formula & symmetry & functional & remark & result \\
\hline
Ta4Ti5 & I4/mmm & PET-OMAD-S (machine-learned potential) & - & unit cell volume 304.9 Å³; number of atoms in the cell 18; volume per atom 16.94 Å³ \\
Ca6MgCd3InGa & I4mm & r²SCAN & - & unit-cell volume 666.3 Å³; number of formula units Z 2; volume per atom 27.76 Å³ \\
cubic C1 Hf3 N3 Nb1 & Pm-3m, cubic & LDA & - & unit cell volume (8 atoms) 88.98 Å³ \\
tetragonal Au1 Be2 Ti2 & P4/mbm, tetragonal & GGA-PBEsol & - & cell volume (10 atoms) 129.2 Å³ \\
hexagonal Ac1 Ga3 Pd2 & P6/mmm, hexagonal & r²SCAN & - & unit cell volume 115.1 Å³; number of formula units Z 1; volume per atom 19.18 Å³ \\
monoclinic Ag7 P3 Pb1 S12 & P2$_1$/c, monoclinic & HSE06 & it relaxed far from the starting structure & unit-cell volume 2095 Å³; number of atoms in the cell 92 \\
cubic Co2 Zr1 & Fd-3m, cubic & OFR2 & - & volume of the conventional unit cell 315.1 Å³; number of atoms in the cell 24 \\
monoclinic C3 Lu2 N6 & C2/m, monoclinic & PET-MAD-S 1.6 (machine-learned potential) & - & unit cell volume 267.1 Å³; number of formula units Z 2 \\
hexagonal Ga1 Ni1 Zr1 & P-62m, hexagonal & r²SCAN & - & cell volume (Z = 3) 139.9 Å³ \\
rhombohedral Hf1 N2 Ti1 & R-3m, rhombohedral & r²SCAN & - & volume of the unit cell (hexagonal axes) 127.3 Å³; number of formula units Z 3 \\
TiP-type HfP & P6$_3$/mmc, hexagonal & MACE-MPA-0 (machine-learned potential) & - & volume of the conventional unit cell 143.0 Å³; number of atoms in the cell 8 \\
monoclinic Ga2 In2 S3 Se1 & Pm, monoclinic & GGA-PBE & - & unit cell volume (8 atoms) 198.9 Å³ \\
tetragonal Ag2 Cu7 Pt3 & P-4m2, tetragonal & GGA-PBEsol & - & volume of the conventional unit cell (12 atoms) 158.2 Å³ \\
CsCl-type NiSi & - & GGA-PBEsol & - & unit cell volume (2 atoms) 22.09 Å³ \\
PdHf14ZrO32 & P1 & r²SCAN & - & unit-cell volume (48 atoms) 553.4 Å³ \\
KI & Fm-3m & r²SCAN & - & unit-cell volume (Z = 4) 356.3 Å³; volume per atom 44.54 Å³ \\
tetragonal Ag1 B1 Hg2 Se4 & I-4, tetragonal & r²SCAN & - & cell volume (Z = 2) 386.3 Å³ \\
Rb3(N3)F2 & C2/m & r²SCAN & - & unit-cell volume 354.1 Å³; number of formula units Z 2; volume per atom 22.13 Å³ \\
tetragonal Ba1 O6 Sr1 Ti2 & P4/mmm, tetragonal & r²SCAN & - & unit-cell volume 123.8 Å³; number of atoms in the cell 10 \\
cubic Cd4 La1 Y1 & F-43m, cubic & PET-OMAD-S (machine-learned potential) & - & cell volume V (Z = 4) 574.1 Å³ \\
orthorhombic Pd3 S1 & Cmcm, orthorhombic & GGA-PBEsol & - & unit-cell volume (16 atoms) 242.5 Å³ \\
PtCu & Amm2 & PET-OMat-S (machine-learned potential) & - & unit cell volume 58.67 Å³; number of atoms in the cell 4 \\
tetragonal B2 C1 Rh2 Y1 & I4/mmm, tetragonal & r²SCAN & - & unit cell volume 147.0 Å³; number of formula units Z 2; volume per atom 12.25 Å³ \\
C28H12F4N4O2S2 & P-1 & rVV10 & - & unit cell volume (Z = 1) 568.5 Å³ \\
Ba5Bi2OTe & P4/mmm & GGA-PBEsol & - & unit cell volume (9 atoms) 341.1 Å³ \\
hexagonal Sc2 Si3 Y2 & P-6m2, hexagonal & CHGNet 0.3.0 (machine-learned potential) & - & unit cell volume (7 atoms) 175.3 Å³; volume per atom 25.05 Å³ \\
monoclinic Sb1 Se4 V1 & P2/m, monoclinic & PBE+D3(BJ) & - & unit cell volume 134.9 Å³; number of formula units Z 1 \\
tetragonal Rh1 Ta4 & I4/m, tetragonal & MACE-MPA-0 (machine-learned potential) & - & unit cell volume (10 atoms) 172.4 Å³; volume per atom 17.24 Å³ \\
Mg3CdO4 & P-43m & r²SCAN+rVV10 & - & unit cell volume (8 atoms) 102.2 Å³ \\
cubic Al1 In3 Sb4 & P-43m, cubic & PET-OMat-S (machine-learned potential) & - & volume of the unit cell 278.8 Å³; number of formula units Z 1 \\
AuCuSnIn & P3m1 & GGA-PBE & - & cell volume 84.93 Å³; number of atoms in the cell 4; volume per atom 21.23 Å³ \\
ZrHfPb2 & Pmma & LDA & - & conventional cell volume (8 atoms) 179.8 Å³; volume per atom 22.47 Å³ \\